Crystal & Symmetry & Functional & Result \\
\hline
FrAu3S2 & P-3m1 & PBEsol & harmonic average of the effective mass of holes over crystal directions 0.464 m0; G_Hill 5.40 GPa; Young's modulus (Voigt–Reuss–Hill average) 14.08 GPa; elastic constant C11 24.84 GPa; elastic constant C12 11.28 GPa \\
ErIrGe & Pnma & r²SCAN & density 13.02 g cm⁻³; decomposition energy ΔEd (compound minus competing phases) 28 meV per atom; density of states at the Fermi energy 0.50 per eV per atom \\
Tl2Y2US6 & C2/m & r2SCAN+rVV10 & mh* (∥ b) 19 m0; hole effective mass at 6 degrees from the crystallographic a direction 30 m0 \\
Fr2NpCl6 & P-3m1 & r2SCAN+rVV10 & E above hull 0.0 meV per atom; density 5.06 g cm⁻³; E_form (SOC) -2.370 eV per atom \\